Formula  Symmetry  Theory  Result
YAl2C2  P-3m1  PBEsol  resistivity at 300 K 12.1 μΩ cm
Li2Ni3AsO8  R-3  r²SCAN+U  calculated least direct gap 1.03 eV